Calculated properties

Calculations on Zr4MnTe8 (space group C2/m) with r2SCAN+rVV10 yield a NN Mn–Te separation of 2.83 Å and a NN Zr–Te separation of 2.87 Å.
With r2SCAN+U, we obtain for Ca2NiCoO6 (space group I4/m) a NN Co–O separation of 1.83 Å, a NN Ni–O separation of 1.89 Å and a NN Ca–O separation of 2.36 Å.
With r2SCAN, we obtain for ZnMnSe2 (space group P3m1) a NN Zn–Se separation of 2.46 Å and a NN Mn–Se separation of 2.51 Å.
With r2SCAN, we obtain for Sr2MnPd4Ge3 (space group P-4m2) a NN Pd–Ge separation of 2.52 Å, a NN Mn–Pd separation of 2.59 Å and a NN Sr–Pd separation of 3.33 Å.
Calculations on IrBaSi2 (space group R-3m) with r2SCAN yield a NN Ir–Si separation of 2.45 Å and a NN Ba–Si separation of 3.34 Å.
Calculations on C11H8HgI3N3O (space group C2/m) with r2SCAN+rVV10 yield a NN Hg–N separation of 2.48 Å and a NN Hg–I separation of 2.64 Å.
With r2SCAN, we obtain for Ca3IrAl3Ge2 (space group P-62m) a NN Ir–Al separation of 2.68 Å, a NN Al–Ge separation of 2.76 Å and a NN Ca–Ir separation of 2.93 Å.
With r2SCAN, we obtain for Ag3Al (space group Imm2) a NN Ag–Al separation of 2.74 Å.
Calculations on Y5BiSe5 (space group C2/m) with r2SCAN+rVV10 yield a NN Y–Se separation of 2.84 Å and a NN Y–Bi separation of 2.93 Å.
With r2SCAN, we obtain for NbTa4Ti2 (space group P-1) a shortest Ti–Ti bond length of 2.79 Å, a NN Ti–Nb separation of 2.80 Å and a NN Ta–Nb separation of 2.81 Å.
Calculations on Ag3IrMg4 (space group P4/mmm) with r2SCAN yield a NN Mg–Ir separation of 2.69 Å and a NN Mg–Ag separation of 2.85 Å.
With r2SCAN, we obtain for VMo2Al (space group Ama2) a NN V–Mo separation of 2.43 Å, a shortest Mo–Mo bond length of 2.47 Å and a NN V–Al separation of 2.70 Å.
With r2SCAN, we obtain for CoNa2H5 (space group P4/mmm) a NN Co–H separation of 1.54 Å and a NN Na–H separation of 2.41 Å.
With r2SCAN, we obtain for Ga6Er (space group P4/nbm) a shortest Ga–Ga bond length of 2.42 Å and a NN Er–Ga separation of 3.02 Å.
With r2SCAN+U, we obtain for Cr3Fe2O12 (space group P2_1/c) a NN Cr–O separation of 1.63 Å and a NN Fe–O separation of 1.96 Å.
Calculations on LiAuCm4O8 (space group Cmmm) with r2SCAN yield a NN Li–O separation of 1.99 Å, a NN Au–O separation of 2.00 Å and a minimum Cm–O interatomic distance of 2.33 Å.